Simulation summary

compound  method  remark  density [g/cm³]
a-Hf-Al-O (cation ratio Hf:Al = 62:38)  r2SCAN+rVV10  a learned potential made the glass  7.56
amorphous Sn47Zn39In8Ge6 oxide  r2SCAN+rVV10  a learned potential made the glass  6.19